* MgNi4P2 [R-3m], (10-11) facet, film 9.7 angstroms in thickness: PBEsol+DMFT electronic specific-heat coefficient γ 14.441 mJ/(mol K²)
* ScPdIn5 [P4/mmm]: PBEsol+DMFT electronic specific-heat coefficient γ 7.273 mJ/(mol K²)
* BaLaMg17 [R3m]: r2SCAN ΔE_hull 3 meV atom⁻¹, cohesive energy (E_coh) 1.92 eV atom⁻¹, electronic density of states at the Fermi level N(EF) 0.48 per eV per atom, Sommerfeld constant without mass enhancement 21.7 mJ/(mol K²), crystallographic density Dx 2.35 g/cm3
* La4NiAl3 [Pmm2], at the lattice parameters of La4NiGa3: PBEsol+DMFT electronic specific-heat coefficient γ 22.320 mJ/(mol K²)